Simulation summary

[r2SCAN] orthorhombic Cs5BaPd9Se12 (space group Cmme, No. 67): formation energy = -0.90 eV per atom
[r2SCAN] tetragonal IrAu4Zn5 (space group P4/mmm, No. 123), (001) facet, terminated by a half-occupied layer of Zn, with Au, Zn, Au, Zn and Ir beneath: outer atoms move out from slab middle (Zn) = -0.28 Å
[r2SCAN] tetragonal Sc2AgAl9 (space group P4/mmm, No. 123): nearest neighbours (Ag–Al) = 2.84 Å, nearest neighbours (Al–Al) = 2.84 Å, nearest neighbours (Sc–Al) = 2.88 Å
[r2SCAN+rVV10] trigonal Cs3As2Br6Cl3 (space group P-3m1, No. 164): energy above hull = 2 meV/atom, cohesive energy = 2.88 eV/atom, density = 4.21 g/cm³
[HSE06] amorphous Hf2Si2O5N2, La on Hf's site, mean over sites (remark: this method missed its lab check in oxides; a learned potential made the glass; only 2 of 6 sites gave a value): vertical level above valence band (charge -1 to 0) = -0.03 eV, vertical level below conduction band (charge -1 to 0) = 4.33 eV
[HSE06+D3(BJ)] trigonal ordered In0.25Ga0.75Se0.875S0.125 (space group P3m1, No. 156): mean electron effective mass = 0.16 electron masses
[r2SCAN+U] monoclinic FeV3O8 (space group C2, No. 5): nearest neighbours (V–O) = 1.70 Å, nearest neighbours (Fe–O) = 1.86 Å
[r2SCAN] monoclinic Ti3Au4Zn2 (space group C2/m, No. 12): states at Fermi level with spin-orbit coupling = 0.50 per eV per atom
[r2SCAN+rVV10] hexagonal CaAs (space group P-62m, No. 189): bulk modulus = 52 GPa
[r2SCAN] tetragonal Ti2VRu3 (space group P4/mmm, No. 123): net magnetic moment = 0.00 μB per atom
[r2SCAN+rVV10] trigonal BiInSnBr6 (space group P-31c, No. 163): distance to the next valence band = 0.77 eV
[HSE06] RbCuH2 (space group Fd-3m): computed least direct gap = 3.75 eV, computed band gap with spin-orbit coupling = 3.58 eV
[r2SCAN] FeZn13 (space group C2/m): density = 7.62 g/cm³ [experiment: density = 7.18 g/cm³ (monoclinic)]
[HSE06] tetragonal V3Ni2 (space group I4/mmm, No. 139), +2% strain applied along the [001] axis: density of states within about 0.2 eV of the Fermi level = 0.652 states/eV per atom
[r2SCAN+rVV10] monoclinic CsC6HO4Cl2·2H2O (space group P2_1/c, No. 14): mean Bader charge (Cs) = 0.91 e, mean Bader charge (H) = 0.64 e, mean Bader charge (C) = 0.62 e, mean Bader charge (O) = -1.22 e, mean Bader charge (Cl) = -0.24 e
[HSE06] tetragonal Cs2MoBr2F4 (space group I4/mmm, No. 139): computed band gap = 2.50 eV
[r2SCAN+rVV10] C22H26Cl2N6Pd (space group P-1): volume = 9.6 Å³ per atom
[TM] rhombohedral Ac2SH4 (space group R-3m, No. 166): mean electron effective mass = 0.60 electron masses
[r2SCAN+rVV10] monoclinic K2ScUSe4 (space group P2/m, No. 10): states at the Fermi level per eV per atom of its element (Sc 3d) = 0.17, states at the Fermi level per eV per atom of its element (U 6d) = 0.11, states at the Fermi level per eV per atom of its element (U 5f) = 0.18, states at the Fermi level per eV per atom of its element (Se 4p) = 0.013
[r2SCAN+rVV10] monoclinic Bi2HgO4 (space group C2/m, No. 12): energy above hull = 12 meV/atom, cohesive energy = 3.54 eV/atom, density = 9.88 g/cm³, formation energy with spin-orbit coupling = -0.955 eV/atom
[r2SCAN+rVV10] 1L-InSe with a cubic SrF2(111) overlayer (remark: this method missed its lab check): electronic permittivity of the film along the normal = 2.18
[r2SCAN+U] monoclinic cobalt ultraphosphate (CoP4O11) (space group P2_1/c, No. 14): magnetisation = 0.17 T
[r2SCAN+rVV10] rhombohedral BaMn4Se8 (space group R-3m, No. 166): net magnetic moment = 1.08 μB per atom
[an estimate of Ce³⁺'s light (r2SCAN+U ΔSCF and a learned potential's force constants)] triclinic Li4Ca3Si2N6 (space group P-1, No. 2): estimated Stokes shift of Ce³⁺ = 0.26 eV, estimated width of each of Ce³⁺'s two emission bands at 300 K = 221 meV
[r2SCAN] tetragonal Ca2Ni3IrSi4 (space group P-4m2, No. 115): absorption of a small sphere in water (400 to 700 nm) = 23 μm²/μm³, absorption of a small sphere in water (700 to 1350 nm) = 5.6 μm²/μm³
[r2SCAN] orthorhombic Rb2MoO3(SeO3) (space group Pnma, No. 62), temperature: 300 K: median speed (heat carriers along the best direction) = 1.7 km/s, median lifetime (heat carriers along the best direction) = 0.89 ps
[r2SCAN + SOC] monoclinic CaBiCuS3 (space group P2_1/m, No. 11), free carriers (electrons) (remark: The undoped crystal's own electrons and holes change the coefficient by 10 μV/K or more up to 10¹⁸ per cm³ at 600 K and up to 10¹⁹ at 900 K, and the second set's often at heavier doping and lower temperature too. Those values hang on the gap, and on giving electrons and holes the same relaxation time. r2SCAN usually makes a gap too narrow. HSE06 gives these bands a gap of 1.22 eV): Seebeck coefficient at 300 K (doping 1e+18 per cm³) = -519 μV/K, Seebeck coefficient at 300 K (doping 1e+19 per cm³) = -322 μV/K, Seebeck coefficient at 300 K (doping 1e+20 per cm³) = -131 μV/K, Seebeck coefficient at 300 K (doping 1e+21 per cm³) = -27 μV/K
[HSE06] tetragonal yttrium platinum borocarbide (YPt2B2C) (space group I4/mmm, No. 139), +2% strain applied along the [001] axis: computed band gap = 0.00 eV [experiment: unstrained YPt2B2C (LuNi2B2C type, I4/mmm): band gap = 0 eV (a metal, no gap)]
[r2SCAN+rVV10] monoclinic InTaO4(110) with a cubic LaZn(110) overlayer (remark: this method failed a lab check: work of separation): work of separation = 2.82 J/m²
[r2SCAN with HSE06 band edges] beta-gallium(III) oxide, Au incorporated on the Ga sublattice, 4i, frac. coords. 0.34 0 0.19, growth conditions minimizing the defect's E_form: formation energy with Fermi level at valence band top (charge +2) = -0.47 eV, formation energy with Fermi level at valence band top (charge +1) = 0.98 eV, formation energy with Fermi level at valence band top (charge 0) = 3.24 eV, formation energy with Fermi level at valence band top (charge -1) = 6.51 eV, formation energy with Fermi level at valence band top (charge -2) = 10.05 eV
[LDA] C7H8Cl2O4 (space group C2) (remark: doubtful): hole mass (harmonic mean over directions) = 7.944 m_e
[r2SCAN] Mg3CdTe4 (space group P-4m2): rms displacement along one axis (Mg, 0 K) = 6.3 pm, rms displacement along one axis (Mg, 300 K) = 13.9 pm, rms displacement along one axis (Cd, 0 K) = 4.8 pm, rms displacement along one axis (Cd, 300 K) = 15.0 pm, rms displacement along one axis (Te, 0 K) = 4.4 pm, rms displacement along one axis (Te, 300 K) = 12.7 pm